Computed values

r2SCAN gives Co3Ru in P-6m2 (at 300 K) a third-order force as a percentage of the second-order force for classical thermal displacements of 17, a four-phonon share of heat-carrying phonon scattering in per cent of 13 and an off-diagonal contribution to lattice thermal conductivity in percent of 2.
r2SCAN+rVV10 gives orthorhombic AgNbRb$_{2}$S$_{4}$ in No. 70 (at 300 K) a third-order force as a percentage of the second-order force for classical thermal displacements of 20, a four-phonon share of heat-carrying phonon scattering in per cent of 29 and an off-diagonal contribution to lattice thermal conductivity in percent of 31.
r2SCAN predicts that orthorhombic CuMgP in No. 62 (at 300 K) has a third-order force as a percentage of the second-order force for classical thermal displacements of 21, a four-phonon share of heat-carrying phonon scattering in per cent of 10 and an off-diagonal contribution to lattice thermal conductivity in percent of 11.
r2SCAN gives trigonal InO$_{3}$Si in No. 162 (at 600 K) a third-order force as a percentage of the second-order force for classical thermal displacements of 16, a four-phonon share of heat-carrying phonon scattering in per cent of 5 and an off-diagonal contribution to lattice thermal conductivity in percent of 5.
r2SCAN+rVV10 gives monoclinic AlBa$_{2}$GeP in No. 11 (at 300 K) a third-order force as a percentage of the second-order force for classical thermal displacements of 20, a four-phonon share of heat-carrying phonon scattering in per cent of 11 and an off-diagonal contribution to lattice thermal conductivity in percent of 3.
r2SCAN gives tetragonal CeFS in No. 129 (at 600 K) a third-order force as a percentage of the second-order force for classical thermal displacements of 21, a four-phonon share of heat-carrying phonon scattering in per cent of 10 and an off-diagonal contribution to lattice thermal conductivity in percent of 10.
r2SCAN gives RuSn2 in I4/mcm (at 300 K) a third-order force as a percentage of the second-order force for classical thermal displacements of 20, a four-phonon share of heat-carrying phonon scattering in per cent of 11 and an off-diagonal contribution to lattice thermal conductivity in percent of 7.
r2SCAN predicts that CaAgVO4 in Pnma (at 300 K) has a third-order force as a percentage of the second-order force for classical thermal displacements of 16.
r2SCAN gives orthorhombic In$_{2}$O$_{6}$Te in No. 58 (at 600 K) a third-order force as a percentage of the second-order force for classical thermal displacements of 19, a four-phonon share of heat-carrying phonon scattering in per cent of 8 and an off-diagonal contribution to lattice thermal conductivity in percent of 7.
r2SCAN gives orthorhombic B$_{4}$O$_{7}$Pb in No. 31 (at 300 K) a third-order force as a percentage of the second-order force for classical thermal displacements of 10, a four-phonon share of heat-carrying phonon scattering in per cent of 10 and an off-diagonal contribution to lattice thermal conductivity in percent of 5.
r2SCAN+rVV10 gives BaAsS3 in P21/c (at 600 K) a third-order force as a percentage of the second-order force for classical thermal displacements of 25, a four-phonon share of heat-carrying phonon scattering in per cent of 16 and an off-diagonal contribution to lattice thermal conductivity in percent of 22.
r2SCAN predicts that orthorhombic BO$_{6}$Sc$_{3}$ in No. 36 (at 300 K) has a third-order force as a percentage of the second-order force for classical thermal displacements of 12, a four-phonon share of heat-carrying phonon scattering in per cent of 6 and an off-diagonal contribution to lattice thermal conductivity in percent of 11.
r2SCAN+rVV10 gives monoclinic N$_{2}$O$_{6}$Pd in No. 14 (at 300 K) a third-order force as a percentage of the second-order force for classical thermal displacements of 12.
r2SCAN predicts that orthorhombic Ba$_{2}$Cu$_{6}$O$_{13}$Sr$_{2}$Y$_{2}$ in No. 42 (at 300 K) has a third-order force as a percentage of the second-order force for classical thermal displacements of 20, a four-phonon share of heat-carrying phonon scattering in per cent of 12 and an off-diagonal contribution to lattice thermal conductivity in percent of 28.
r2SCAN predicts that orthorhombic AsEuNaS$_{4}$ in No. 40 (at 300 K) has a third-order force as a percentage of the second-order force for classical thermal displacements of 20, a four-phonon share of heat-carrying phonon scattering in per cent of 22 and an off-diagonal contribution to lattice thermal conductivity in percent of 23.
r2SCAN+U predicts that trigonal GeMnO$_{6}$Te in No. 149 (at 300 K) has a third-order force as a percentage of the second-order force for classical thermal displacements of 12, a four-phonon share of heat-carrying phonon scattering in per cent of 5 and an off-diagonal contribution to lattice thermal conductivity in percent of 2.
r2SCAN+rVV10 gives tetragonal MgSb$_{2}$Sn in No. 122 (at 300 K) a third-order force as a percentage of the second-order force for classical thermal displacements of 20, a four-phonon share of heat-carrying phonon scattering in per cent of 20 and an off-diagonal contribution to lattice thermal conductivity in percent of 1.
r2SCAN predicts that monoclinic As$_{2}$Ba$_{2}$O$_{8}$Pd in No. 12 (at 300 K) has a third-order force as a percentage of the second-order force for classical thermal displacements of 16, a four-phonon share of heat-carrying phonon scattering in per cent of 11 and an off-diagonal contribution to lattice thermal conductivity in percent of 7.
r2SCAN+rVV10 gives orthorhombic Cd$_{4}$STe$_{3}$ in No. 25 (at 300 K) a third-order force as a percentage of the second-order force for classical thermal displacements of 24, a four-phonon share of heat-carrying phonon scattering in per cent of 29 and an off-diagonal contribution to lattice thermal conductivity in percent of 3.
r2SCAN predicts that rhombohedral La$_{6}$MoO$_{12}$ in No. 148 (at 300 K) has a third-order force as a percentage of the second-order force for classical thermal displacements of 15, a four-phonon share of heat-carrying phonon scattering in per cent of 6 and an off-diagonal contribution to lattice thermal conductivity in percent of 14.
r2SCAN predicts that orthorhombic Ba$_{2}$O$_{3}$Sr in No. 71 (at 300 K) has a third-order force as a percentage of the second-order force for classical thermal displacements of 18, a four-phonon share of heat-carrying phonon scattering in per cent of 15 and an off-diagonal contribution to lattice thermal conductivity in percent of 11.
r2SCAN gives zircon-type O$_{4}$SmV (at 600 K) a third-order force as a percentage of the second-order force for classical thermal displacements of 19, a four-phonon share of heat-carrying phonon scattering in per cent of 13 and an off-diagonal contribution to lattice thermal conductivity in percent of 10.
r2SCAN+rVV10 gives orthorhombic La$_{2}$Se$_{5}$Zr in No. 62 (at 300 K) a third-order force as a percentage of the second-order force for classical thermal displacements of 16, a four-phonon share of heat-carrying phonon scattering in per cent of 10 and an off-diagonal contribution to lattice thermal conductivity in percent of 17.
r2SCAN+rVV10 predicts that Al2TeSe2 in I41md (at 600 K) has a third-order force as a percentage of the second-order force for classical thermal displacements of 25, a four-phonon share of heat-carrying phonon scattering in per cent of 18 and an off-diagonal contribution to lattice thermal conductivity in percent of 6.
r2SCAN+U predicts that cubic Br$_{6}$Mn$_{15}$O$_{20}$ in No. 225 (at 600 K) (remark: These force constants put the top of the spectrum at 667 cm⁻¹, where frozen waves give 708, so the fit is doubtful) has a third-order force as a percentage of the second-order force for classical thermal displacements of 21, a four-phonon share of heat-carrying phonon scattering in per cent of 8 and an off-diagonal contribution to lattice thermal conductivity in percent of 19.
r2SCAN predicts that hexagonal NY in No. 194 (at 300 K) has a third-order force as a percentage of the second-order force for classical thermal displacements of 13, a four-phonon share of heat-carrying phonon scattering in per cent of 4 and an off-diagonal contribution to lattice thermal conductivity in percent of 0.00.
r2SCAN gives orthorhombic PdSn$_{4}$ in No. 68 (at 300 K) a third-order force as a percentage of the second-order force for classical thermal displacements of 27, a four-phonon share of heat-carrying phonon scattering in per cent of 10 and an off-diagonal contribution to lattice thermal conductivity in percent of 8.
r2SCAN predicts that orthorhombic AsCuMnS$_{4}$ in No. 74 (at 300 K) has a third-order force as a percentage of the second-order force for classical thermal displacements of 19, a four-phonon share of heat-carrying phonon scattering in per cent of 9 and an off-diagonal contribution to lattice thermal conductivity in percent of 11.
r2SCAN+rVV10 gives Sr5Br8Cl2 in P4/n (at 300 K) a third-order force as a percentage of the second-order force for classical thermal displacements of 23, a four-phonon share of heat-carrying phonon scattering in per cent of 8 and an off-diagonal contribution to lattice thermal conductivity in percent of 33.
r2SCAN predicts that monoclinic Ba$_{2}$F$_{4}$O$_{3}$W in No. 9 (at 300 K) has a third-order force as a percentage of the second-order force for classical thermal displacements of 17, a four-phonon share of heat-carrying phonon scattering in per cent of 12 and an off-diagonal contribution to lattice thermal conductivity in percent of 26.
r2SCAN+rVV10 predicts that trigonal F$_{2}$O$_{6}$P$_{2}$Ti in No. 147 (at 300 K) has a third-order force as a percentage of the second-order force for classical thermal displacements of 13, a four-phonon share of heat-carrying phonon scattering in per cent of 22 and an off-diagonal contribution to lattice thermal conductivity in percent of 9.
r2SCAN predicts that cubic CdSe$_{8}$Zn$_{7}$ in No. 216 (at 300 K) has a third-order force as a percentage of the second-order force for classical thermal displacements of 22 and a four-phonon share of heat-carrying phonon scattering in per cent of 15.